Simulation summary

| formula | symmetry | functional | result |
|---|---|---|---|
| In3Sn | P4/mmm | DFT (r2SCAN) | In 5s projected DOS at the Fermi level (states/eV per In atom) 0.15; In 5p projected DOS at the Fermi level (states/eV per In atom) 0.27; Sn 5s projected DOS at the Fermi level (states/eV per Sn atom) 0.084; Sn 5p projected DOS at the Fermi level (states/eV per Sn atom) 0.51 |
| La8As4Se3S | R-3m | r2SCAN+rVV10 | La 5d projected DOS at the Fermi level (states/eV per La atom) 0.60; La 4f projected DOS at the Fermi level (states/eV per La atom) 0.11; As 4s projected DOS at the Fermi level (states/eV per As atom) 0.001; As 4p projected DOS at the Fermi level (states/eV per As atom) 0.072; Se 4p projected DOS at the Fermi level (states/eV per Se atom) 0.059; S 3p projected DOS at the Fermi level (states/eV per S atom) 0.053 |
| La2Ga2Al5 | P4/mmm | DFT (r2SCAN) | La 5d projected DOS at the Fermi level (states/eV per La atom) 0.36; La 4f projected DOS at the Fermi level (states/eV per La atom) 0.079; Ga 4s projected DOS at the Fermi level (states/eV per Ga atom) 0.032; Ga 4p projected DOS at the Fermi level (states/eV per Ga atom) 0.18; Al 3p projected DOS at the Fermi level (states/eV per Al atom) 0.15 |
| Ca2SnN2 | Cmce | DFT (r2SCAN) | Ca 3d projected DOS at the Fermi level (states/eV per Ca atom) 0.013; Sn 5s projected DOS at the Fermi level (states/eV per Sn atom) 0.014; Sn 5p projected DOS at the Fermi level (states/eV per Sn atom) 0.062; N 2p projected DOS at the Fermi level (states/eV per N atom) 0.050 |